Within DFT (r2SCAN), Co2ZrSn (P63/mmc) is found to have a unit cell volume (8 atoms) of 129.8 Å³.

In4PSb3 (Amm2) was studied in PET-OMAD-S (machine-learned potential), where its unit cell volume equals 513.6 Å³ and its number of formula units Z equals 2.

Zr4Mo4SiGe3 (Pm) was studied in hybrid DFT (HSE06), where its unit cell volume (12 atoms) equals 205.2 Å³.

Within DFT (r2SCAN), K2Mg(CO3)2 (potassium magnesium carbonate) (R-3m, no. 166) is found to have a unit cell volume (hexagonal axes, 33 atoms) of 395.0 Å³.

Within DFT (PBEsol), ThCr2Si2-type Fe2NpGe2 (remark: doubtful) is found to have a unit cell volume (10 atoms) of 152.8 Å³.

YScInN3 (C2/m) was studied in DFT (PBEsol), where its unit cell volume equals 305.5 Å³ and its number of atoms in the cell equals 24.

TiSiC2 (P3m1, no. 156) was studied in PET-OMat-S (machine-learned potential), where its unit cell volume (Z = 2) equals 95.03 Å³.

Within DFT (LDA), wurtzite CdSe (P63mc) is found to have a unit cell volume of 108.1 Å³ and a number of atoms in the cell of 4.

Within MACE-MPA-0 (machine-learned potential), SnCoZn2 (P63/mmc, no. 194) is found to have a unit cell volume (8 atoms) of 125.3 Å³ and a volume per atom of 15.66 Å³.

Within SevenNet-0 (machine-learned potential), PbCaCl4 (P4/mmm, no. 123) is found to have a unit cell volume of 165.1 Å³ and a number of atoms in the cell of 6.

Within PET-OMAD-S (machine-learned potential), VAg3Te4 (P-43m, no. 215) is found to have a unit cell volume of 255.5 Å³ and a number of atoms in the cell of 8.

ZnCd2S3 (P3m1, no. 156) was studied in DFT (LDA), where its unit cell volume equals 263.3 Å³, its number of formula units Z equals 2 and its volume per atom equals 21.94 Å³.